DFT results

C24F16N2 in P21/c by rVV10 => cell volume (Z = 2) 984.4 Å³, volume per atom 11.72 Å³
calcium cobalt carbide (CaCo₂C₂) in #139 by r²SCAN => volume of the unit cell (Z = 2) 113.4 Å³
Pb2Cd2SnTe5 in R3m by PBEsol => unit cell volume (hexagonal axes, 30 atoms) 907.0 Å³, volume per atom 30.23 Å³
barium cadmium antimonide (BaCd₂Sb₂) in #164 by PBE => unit cell volume (5 atoms) 166.6 Å³
Al₂SeO₆ in #136 by HSE06 => cell volume V 158.6 Å³, number of atoms in the cell 18
niobium tungsten titanium carbide (Nb₂W₃TiC₆) in #99 by PET-OMat-S (machine-learned potential) => unit-cell volume (Z = 1) 129.3 Å³
Sc-Zn-Al compound Sc₂Zn₄Al₃ in #64 by r²SCAN => unit cell volume (Z = 4) 605.9 Å³
lanthanum aluminum oxide (La₄Al₂O) in #139 by PET-OMat-S (machine-learned potential) => volume of the unit cell 402.2 Å³, number of atoms in the cell 14, volume per atom 28.73 Å³
Ti-Ta-Al compound Ti₂TaAl₃ in #65 by HSE06 => unit cell volume (12 atoms) 193.6 Å³
yttrium gallium germanide (YGaGe) in #156 by PBEsol => unit cell volume 60.82 Å³, number of atoms in the cell 3
InAlPSb in Pmm2 by AM05 => unit cell volume 109.9 Å³, number of atoms in the cell 4, volume per atom 27.47 Å³
barium antimonide (BaSb₂) in #7 by r2SCAN+rVV10 => cell volume (Z = 6) 660.6 Å³
cesium calcium bromide (CsCaBr₃) in #194 by PBEsol => volume of the conventional unit cell 363.1 Å³, number of formula units Z 2, volume per atom 36.31 Å³
ruthenium nickel silicide (RuNiSi₄) in #12 by PBE => unit cell volume (Z = 4) 336.6 Å³
red bronze KMo3O9 in C2/m by r2SCAN+rVV10 => volume of the conventional unit cell (Z = 4) 686.9 Å³
bismuth telluride (Bi₂Te₃) in #166 by GFN1-xTB (tight binding) => unit cell volume (hexagonal axes) 454.4 Å³, number of atoms in the cell 15
Co4Ga3Ge in R3 by r²SCAN => unit cell volume (hexagonal axes, Z = 3) 292.3 Å³
yttrium scandium gallium nitride (Y₂Sc₃GaN₆) in #12 by PBE => unit cell volume 296.8 Å³, number of formula units Z 2
strontium neptunium molybdenum oxide (Sr₂NpMoO₆) in #14 by r2SCAN+U => cell volume V 285.4 Å³, number of atoms in the cell 20, volume per atom 14.27 Å³
Ba24N7HF24 in Cm by r2SCANh => unit cell volume 2564 Å³, number of formula units Z 2
SrPd9P3Te2 in P63/mmc by r²SCAN => volume of the unit cell 566.1 Å³, number of formula units Z 2
lanthanum yttrium niobium oxide (LaYNb₂O₈) in #5 by MACE-MPA-0+D3(BJ) (machine-learned potential) => volume of the conventional unit cell (Z = 2) 318.7 Å³
trigonal Te in P3121 by r2SCAN+D4 => unit cell volume 103.8 Å³, number of atoms in the cell 3
1T-TiSeS by r2SCAN+rVV10 => cell volume (Z = 1) 62.07 Å³
BaYCuS3 in Cmcm by PBE => cell volume V 559.7 Å³, number of atoms in the cell 24
Mo-Rh compound Mo₃Rh₅ in #38 by r2SCAN+SOC => unit cell volume 227.9 Å³, number of atoms in the cell 16
TaRu3B in Pm-3m by r2SCAN+rVV10 => conventional cell volume (Z = 1) 66.09 Å³, volume per atom 13.22 Å³
yttrium scandium tantalum oxide (YScTa₂O₈) in #3 by r²SCAN => volume of the unit cell (Z = 1) 146.8 Å³
Ag-Co-Al compound Ag₂CoAl₃ in #123 by PBEsol => conventional cell volume (6 atoms) 86.12 Å³, volume per atom 14.35 Å³
RuSi₂O₆ in #5 by r²SCAN => unit-cell volume (18 atoms) 255.2 Å³, volume per atom 14.18 Å³
strontium zirconium tin oxide (Sr₂ZrSnO₆) in #38 by PBEsol => volume of the conventional unit cell 275.2 Å³, number of atoms in the cell 20, volume per atom 13.76 Å³
NaCl-type calcium telluride by PBEsol => unit-cell volume (8 atoms) 249.5 Å³, volume per atom 31.19 Å³